Simulation summary

| Crystal | Symmetry | Theory | Result |
|---|---|---|---|
| Cd1 Se2 Zn1 | Pmc21, orthorhombic | PET-OMAD-S (machine-learned potential) | unit cell volume 201.0 Å³; number of formula units Z 2 |
| S3 Se1 V1 W1 | P3m1, trigonal | rVV10 | unit cell volume (12 atoms) 226.9 Å³ |
| As1 Au3 Se4 | P-43m, cubic | GGA-PBEsol | unit cell volume 201.2 Å³; number of atoms in the cell 8 |
| Ba2 Fe1 Mn1 Ni1 O10 Sm2 Zn1 | P-4m2, tetragonal | r2SCANh | unit cell volume (36 atoms) 466.9 Å³; volume per atom 12.97 Å³ |